DFT results

[DFT-r2SCAN] Y3Si6N11 [P4bm]: pressure coefficient of the highest-frequency mode = 8.3 cm-1/GPa, mode gamma of the highest-energy phonon = 1.07, minimum mode Grüneisen parameter γ_min (ω ≥ 50 cm-1) = -0.8, volumetric elastic modulus = 153 GPa
[DFT-r2SCAN] ZrCoP [P63/mmc, No. 194]: ωp = 4.21 eV, root mean square (RMS) electron velocity on the Fermi surface = 4.00 ×10⁵ m/s, product of electrical resistivity ρ and carrier mean free path λ = 11.9 ×10⁻¹⁶ Ω m², minimum plasma frequency = 3.40 eV, ωp,max = 4.56 eV, best-axis ρλ = 10.7 ×10⁻¹⁶ Ω m²
[r2SCAN+rVV10] Cs5H2F3 [C2/m, No. 12]: conduction-band effective mass along b = 0.48 mₑ, effective mass of electrons at an angle of 5° to the crystallographic a axis = 0.87 mₑ, electron effective mass in a direction tilted 5 degrees from the perpendicular to the ab plane = 3.0 mₑ
[DFT-r2SCAN] Ce2YRu2 [C2/c, No. 15]: Ce 5d contribution to N(EF) in states per eV per Ce atom = 0.73, Ce 4f contribution to N(EF) in states per eV per Ce atom = 1.08, Y 4d contribution to N(EF) in states per eV per Y atom = 0.55, Ru 4d contribution to N(EF) in states per eV per Ru atom = 0.27
[DFT-r2SCAN] EuGa [C2/m, No. 12]: electron occupation of the 5d subshell per europium atom = 1.6, centroid of the occupied Eu 5d PDOS (EF = 0) = -2.12 eV, electron occupation of the 4f subshell per europium atom = 6.8, centroid of the occupied Eu 4f PDOS (EF = 0) = -0.45 eV, electron occupation of the 4s subshell per gallium atom = 1.1, centroid of the occupied Ga 4s PDOS (EF = 0) = -5.99 eV
[DFT-HSE06] CaLaNi2Si4 [Amm2, No. 38]: Debye temperature (elastic) = 461.7 K
[r2SCAN+rVV10] monoclinic CuAl (10-1)/cubic Ir (111) junction: ideal work of separation (W_sep) = 4.43 J/m^2, shortest nearest-neighbor distance across the interface = 2.40 Å, ΔΦ (CuAl relative to Ir) = -1.29 eV
[r2SCAN+rVV10 with HSE06 band edges] cubic AlAs (110)/rhombohedral CrBr3 (0001) heterojunction: valence band offset Ev(AlAs) − Ev(CrBr3) = 1.77 eV, conduction band offset Ec(AlAs) − Ec(CrBr3) = 0.75 eV
[r2SCAN with HSE06 band edges] Na2Te2O5 [C2/c], O vacancy, site 8f at 0.25 0.25 0.37 (remark: further charges may be stable): zero-phonon line (ZPL) for electron capture at q = +2 = 2.17 eV, classical CC-diagram barrier to nonradiative electron trapping by a defect of charge +2 = 0.04 eV
[r2SCAN+U] Li4FeO(PO4)2 [C2/m, No. 12]: mean Bader charge on lithium atoms = 0.91 e, mean Bader charge on iron atoms = 2.04 e, mean Bader charge on phosphorus atoms = 3.87 e, mean Bader charge on oxygen atoms = -1.49 e
[r2SCAN shifted to the HSE06 gap] Ca2PbTeO6 [R3]: ordinary refractive index at 589 nm = 2.06, nc(589 nm) = 2.03
[MACE-MPA-0 (machine-learned potential)] FePt4Ni4 [I4/mmm, No. 139]: lowest zone-center optical phonon frequency (negative if imaginary) = 86.93 1/cm
[HSE06 + spin-orbit coupling] CuGaI4 [I-4, No. 82], electron carriers: maximum power factor per unit relaxation time (PF/τ) at 300 K = 10 ×10¹⁰ W/(m K² s), maximum power factor per unit relaxation time (PF/τ) at 600 K = 25 ×10¹⁰ W/(m K² s), maximum power factor per unit relaxation time (PF/τ) at 900 K = 33 ×10¹⁰ W/(m K² s)
[DFT-r2SCAN] Nd3NiAlS7 [P63, No. 173]: K0 = 64 GPa
[DFT-HSE06] monoclinic hafnium oxide, hafnium-site calcium paired with hafnium-site aluminum (Ca_Hf–Al_Hf) (remark: the host may rearrange around Al_Hf–Ca_Hf(-1); the host may rearrange around Ca_Hf(0)): binding energy (energy cost of separating the pair) for (Al_Hf–Ca_Hf)^{-1} formed from Al_Hf^{-1} + Ca_Hf^{0} = 1.34 eV
[r2SCAN+U] KSrNpBr6 [P-31c]: calculated band gap Eg = 2.9 eV
[HSE06 + spin-orbit coupling] SrAu2O4 [I41/a, No. 88], hole carriers: maximum power factor per unit relaxation time (PF/τ) at 300 K = 12 ×10¹⁰ W/(m K² s), maximum power factor per unit relaxation time (PF/τ) at 600 K = 20 ×10¹⁰ W/(m K² s), maximum power factor per unit relaxation time (PF/τ) at 900 K = 24 ×10¹⁰ W/(m K² s)
[r2SCAN+rVV10 with HSE06 band edges] hexagonal WC (11-20) on a rhombohedral Ga2O3 (0001) substrate (remark: this method failed a lab check: a barrier's change between two metals on one substrate): Ec − EF at the interface = 1.12 eV, EF − Ev at the interface = 3.52 eV
[r2SCAN+rVV10] amorphous Si81Ca19 oxide (remark: a learned potential made the glass; the cells have voids): minimum thermal conductivity κ_min at 300 K from the Cahill model = 1.0 W/(m K), high-temperature limit of the Cahill-Pohl minimum thermal conductivity = 1.2 W/(m K), longitudinal elastic wave speed = 5.86 km/s, transverse sound velocity = 3.41 km/s
[r2SCAN+rVV10] germanium telluride (GeTe) [Pmmn, No. 59]: electron effective mass for density of states calculations = 0.66 mₑ, Nc at 300 K = 1.3e+19 per cm³, energy of the next conduction band above the lowest one = 0.00 eV, hole effective mass mp* = 0.063 mₑ, density of states effective mass of holes = 0.14 mₑ, valence-band effective DOS at 300 K = 1.3e+18 per cm³; vs observed: GeTe (R3m): hole mass = 0.3 m_e (2e+20 carriers per cm³, density-of-states)
[DFT-HSE06] BaLaZn2Ge2 [P-3m1, No. 164]: lowest zone-center optical phonon frequency (negative if imaginary) = 69.41 1/cm
[r2SCAN with HSE06 band edges] BaNbSbO6 [P-31c, No. 163], niobium-site vacancy (V_Nb): E(0/-1) - E_VBM = 2.30 eV, E_CBM - E(0/-1) = 1.91 eV, E(-1/-2) - E_VBM = 3.08 eV, E_CBM - E(-1/-2) = 1.12 eV, E(-2/-3) - E_VBM = 3.14 eV, E_CBM - E(-2/-3) = 1.06 eV
[a search for hops corrected in HSE06 (with a learned potential, which alone relaxed some or all structures)] orthorhombic lanthanum scandate [Pnma, No. 62], ion: O, by: vacancy, directions: 1: V_O hopping barrier E_mig for the easiest percolating pathway at the HSE06 level = 0.52 eV
[DFT-r2SCAN] Ca2Sn3O8 [C2/m, No. 12], for T = 600 K: phonon thermal conductivity = 5.0 W/(m K), isotopically pure lattice thermal conductivity = 5.1 W/(m K), κL at 100 nm grain size = 3.6 W/(m K), phonon thermal diffusivity = 1.8 mm²/s, CV = 2.78 MJ/(m³ K), anharmonic linewidth/frequency (heat-capacity-weighted, %) = 2.9